{"formula": "alpha-VO(SO4)", "xc": "DFT-r2SCAN", "magnetic moment per formula unit [μB]": 1.00}
{"formula": "Ag2GaAlSe4", "sg": "I-4", "xc": "DFT-HSE06", "magnetic moment per formula unit [μB]": 0.00}
{"formula": "SrLa3Ga6", "sg": "Amm2", "xc": "DFT-r2SCAN", "magnetic moment per formula unit [μB]": 0.00}
{"formula": "Co(VO)2(PO4)2", "sg": "P21/c", "xc": "r2SCAN+U", "magnetic moment per formula unit [μB]": 0.00}
{"formula": "Li2SnO3", "sg": "C2/m", "xc": "DFT-PBE", "magnetic moment per formula unit [μB]": 0.00}
{"formula": "MoZrCrN3", "sg": "P3m1", "xc": "DFT-PBE", "remark": "not the ground state", "magnetic moment per formula unit [μB]": 0.00}
{"formula": "Sr2ZnO3", "sg": "Pnma", "xc": "DFT-r2SCAN", "magnetic moment per formula unit [μB]": 0.00}
{"formula": "Cs4MnNi3F12", "sg": "R-3m", "xc": "rSCAN", "remark": "another spin order may be lower", "magnetic moment per formula unit [μB]": 11.0}
{"formula": "Al2SbP", "sg": "P-4m2", "xc": "DFT-r2SCAN", "magnetic moment per formula unit [μB]": 0.00}
{"formula": "AgNiAlF6", "sg": "P-31c", "xc": "r2SCAN+U", "magnetic moment per formula unit [μB]": 2.00}
{"formula": "LaFe2AsN", "sg": "Cmcm", "xc": "DFT-r2SCAN", "magnetic moment per formula unit [μB]": 0.00}
{"formula": "Fe3Co2Ni", "sg": "P-3m1", "xc": "DFT-r2SCAN", "magnetic moment per formula unit [μB]": 13.46}
{"formula": "CeHf6N9", "sg": "R-3", "xc": "DFT-PBEsol", "remark": "the magnetic order is undecided", "magnetic moment per formula unit [μB]": 0.00}
{"formula": "FeSnNi6", "sg": "P4/mmm", "xc": "DFT-r2SCAN", "remark": "another spin order may be lower", "magnetic moment per formula unit [μB]": 5.68}
{"formula": "YB4", "sg": "P4/mbm", "xc": "DFT-r2SCAN", "magnetic moment per formula unit [μB]": 0.00}
{"formula": "full-Heusler Ni2MnSn", "xc": "DFT-r2SCAN", "magnetic moment per formula unit [μB]": 4.43}
{"formula": "Sr5PbNb36O96", "sg": "Pm", "xc": "DFT-r2SCAN", "magnetic moment per formula unit [μB]": 0.00}
{"formula": "BaAu2SnSe4", "sg": "C2221", "xc": "DFT-r2SCAN", "magnetic moment per formula unit [μB]": 0.00}
{"formula": "RbKTlFeO4", "sg": "I-4", "xc": "DFT-r2SCAN", "remark": "not the ground state", "magnetic moment per formula unit [μB]": 5.00}
{"formula": "TaVO5", "sg": "Pnma", "xc": "r2SCANh", "magnetic moment per formula unit [μB]": 0.00}
{"formula": "Sr2MgAlN3", "sg": "C2/c", "xc": "DFT-r2SCAN", "magnetic moment per formula unit [μB]": 0.00}
{"formula": "CuGaCl4", "sg": "P-42c", "xc": "DFT-r2SCAN", "magnetic moment per formula unit [μB]": 0.00}
{"formula": "MnVSe2", "sg": "Fd-3m", "xc": "DFT-r2SCAN", "magnetic moment per formula unit [μB]": 0.00}
{"formula": "Ba2MnTeO6", "sg": "Fm-3m", "xc": "DFT-PBEsol", "remark": "not the ground state", "magnetic moment per formula unit [μB]": 5.00}